Calculated properties

[r2SCAN+U] AgCrNpO₆ in P-31c: convex hull distance ΔE_hull = 112 meV atom⁻¹, density of states at the Fermi level = 0.15 per eV per atom, bare electronic specific heat coefficient γ = 3.15 mJ/(mol K²), ρ = 7.33 g cm⁻³, D(E_F) with spin-orbit interaction = 0.15 per eV per atom
[DFT-r2SCAN] Ag2Au5Zn3 in C2/c: convex hull distance ΔE_hull = 26 meV atom⁻¹, cohesive energy (E_coh) = 2.88 eV atom⁻¹, density of states at the Fermi level = 0.25 per eV per atom, bare electronic specific heat coefficient γ = 5.9 mJ/(mol K²), ρ = 13.94 g cm⁻³, ΔH_f (incl. SOC) = -0.155 eV atom⁻¹
[DFT-r2SCAN] Ag₂Mg₃Sn in P4/mmm: convex hull distance ΔE_hull = 55 meV atom⁻¹, cohesive energy (E_coh) = 2.51 eV atom⁻¹, density of states at the Fermi level = 0.31 per eV per atom, bare electronic specific heat coefficient γ = 4.44 mJ/(mol K²), ρ = 5.67 g cm⁻³, ΔH_f (incl. SOC) = -0.154 eV atom⁻¹
[DFT-r2SCAN] La₄PtRh in C2/c: convex hull distance ΔE_hull = 52 meV atom⁻¹, cohesive energy (E_coh) = 5.19 eV atom⁻¹, density of states at the Fermi level = 1.01 per eV per atom, bare electronic specific heat coefficient γ = 14.28 mJ/(mol K²), ρ = 7.45 g cm⁻³, ΔH_f (incl. SOC) = -0.707 eV atom⁻¹